With OFR2, we obtain for cubic Cu1 Ga1 Ge1 in F4̄3m a unit cell volume (12 atoms) of 192.5 Å³. With r²SCAN, we obtain for cubic Rh1 Sn1 in P2₁3 a unit cell volume of 136.9 Å³ and a number of formula units Z of 4. With r²SCAN, we obtain for MnFe2O4 in Pmma a unit cell volume (14 atoms) of 150.4 Å³ and a volume per atom of 10.74 Å³. With HSE06, we obtain for WRu2Ni in P4/mmm a unit cell volume of 52.45 Å³ and a number of atoms in the cell of 4. With r²SCAN+U, we obtain for monoclinic LiFeP₂O₇ (lithium iron(III) pyrophosphate) in C2 a unit cell volume of 232.3 Å³, a number of atoms in the cell of 22 and a volume per atom of 10.56 Å³. With PET-OMat-S (machine-learned potential), we obtain for TaMo2Cu2Al6 in Cm a unit cell volume of 329.6 Å³ and a number of atoms in the cell of 22. With r²SCAN, we obtain for cubic La1 Ru4 Y1 in F4̄3m a unit cell volume of 438.8 Å³ and a number of atoms in the cell of 24. Calculations on rhombohedral Cu1 Ga1 La1 Pt1 in R3m with SG4 yield a unit cell volume (hexagonal axes) of 238.1 Å³ and a number of formula units Z of 3. With PET-MAD-S 1.6 (machine-learned potential), we obtain for In3PAs2 in P3m1 a unit cell volume (6 atoms) of 164.9 Å³. With r²SCAN, we obtain for Pd3Si in Pnma a unit cell volume (16 atoms) of 232.2 Å³. With AM05, we obtain for rhombohedral Al3 C1 in R3̄m a unit cell volume (hexagonal axes) of 159.8 Å³ and a number of atoms in the cell of 12. Calculations on Sr4CuAu in P4/mmm with r²SCAN yield a unit cell volume of 220.5 Å³ and a number of atoms in the cell of 6.